NaPbHfNbO6 (No. 216) was studied in LDA, where its calculated smallest direct gap equals 2.580 eV.

KGaPu2Cl8 (P2/m) was studied in r2SCAN+rVV10 shifted to the HSE06 gap, where its RI (long-wavelength limit) equals 1.85, its ε_inf equals 3.41, its refractive index at a wavelength of 589 nm equals 1.88, its birefringence in the long-wavelength limit equals 0.018, its double refraction for 589 nm light equals 0.023 and its constringence equals 29.

CB electrons in CaBi2F12 (No. 2) was studied in HSE06 + SOC, where its Seebeck coefficient α for a doping density of 1e+18/cm³ at 300 K equals -508 uV/K, its Seebeck coefficient α for a doping density of 1e+19/cm³ at 300 K equals -312 uV/K, its Seebeck coefficient α for a doping density of 1e+20/cm³ at 300 K equals -136 uV/K and its Seebeck coefficient α for a doping density of 1e+21/cm³ at 300 K equals -28 uV/K.

AgBC4N4 (P-43m) was studied in HSE06, where its calculated max. energy gap near E_F equals 6.115 eV and its calculated energy gap between occupied and unoccupied states equals 6.115 eV.

LiNbIrIn (No. 216) was studied in PBEsol, where its lowest q = 0 optical phonon frequency ν_opt (minus sign if imaginary) equals 171.0 cm-1 and its optical anisotropy Δn (n_e − n_o) equals 0.000.

Within r2SCAN with HSE06 band edges, a S antisite on the Te site in CuAlTeS (No. 9) is found to have a zero-phonon line for hole capture in charge state -2 of 2.25 eV, a lattice relaxation energy for hole capture by the -2 charge state of 0.34 eV, a mean phonon energy E_ph for capture of a hole by the -2 charge state of 31 meV, a lower bound on the electron–phonon coupling strength (Huang–Rhys S) for hole capture at defect charge -2 of 11.0, a classical barrier ΔE_b for non-radiative hole capture in the -2 charge state of 2.65 eV and a peak emission energy E_em for hole capture at charge -2 (if radiative) of 1.91 eV.

Within SCAN, AlB6As7 (No. 146) (remark: doubtful: it includes the strain energy of another functional's geometry) is found to have a formation energy of -0.08 eV/atom.

CaFeRhC2 (No. 119) was studied in r2SCAN, where its ρ equals 5.69 g/cm^3.

Within r2SCAN, NaHSe2 (No. 1) is found to have an electron effective mass of 0.37 mₑ.

BaSn2S3 (No. 11) was studied in r2SCAN+rVV10, where its bulk elastic modulus equals 35 GPa.

The O self-interstitial in La2MgPtO6 (No. 14) was studied in r2SCAN with HSE06 band edges (remark: further charges may be stable), where its transition level ε(0/2-) measured from the VBM equals 2.19 eV and its transition level ε(0/2-) measured down from the CBM equals 1.71 eV.

Within r2SCAN, TiFeGe (No. 139) is found to have a magnetic moment per atom of 0.84 μB per atom.

Within r2SCAN, Li8Ta2O9 (No. 2) is found to have a wavenumber of the most intense infrared band of 612 cm-1, an intensity of the strongest IR band of 897 km/mol, a total IR intensity of 14916 km/mol and a highest polar LO phonon frequency of 842 cm-1.

Within HSE06, BiMnGaO5 (No. 55) is found to have a largest magnitude of the magnetisation integrated over one Mn-centred atomic sphere of 2.62 Bohr magnetons.

La2SnO (No. 122) was studied in HSE06, where its calculated direct band gap equals 0.35 eV and its calculated energy gap including spin-orbit interaction equals 0.00 eV.

CaPuF6 (No. 166) was studied in r2SCAN+U, where its hull distance equals 70 meV/atom and its ρ equals 3.85 g/cm^3.